INpO (space group P4/nmm); r2SCAN+rVV10 shifted to the HSE06 gap; refractive index at long wavelengths 2.23; electronic permittivity 4.98; refractive index at 589 nm 2.34; birefringence at long wavelengths 0.141; birefringence at 589 nm 0.189; Abbe number 12
Na3Ca2TcO6 (space group C2/m); r2SCAN shifted to the HSE06 gap; refractive index at long wavelengths 2.06; electronic permittivity 4.26; birefringence at long wavelengths 0.221; birefringence at 589 nm 0.834; onset of direct absorption at 1 per μm 1.76 eV
Cd2Na2O6Po (space group C2/m); r2SCAN shifted to the HSE06 gap; refractive index at long wavelengths 1.93; electronic permittivity 3.74; refractive index at 589 nm 2.01; birefringence at long wavelengths 0.094; birefringence at 589 nm 0.102; onset of direct absorption at 1 per μm 2.93 eV
AgBiBr4 (space group P2/m); r2SCAN+rVV10 shifted to the HSE06 gap; refractive index at long wavelengths 2.23; electronic permittivity 4.98; refractive index at 589 nm 2.35; birefringence at long wavelengths 0.074; birefringence at 589 nm 0.102; onset of direct absorption at 1 per μm 3.04 eV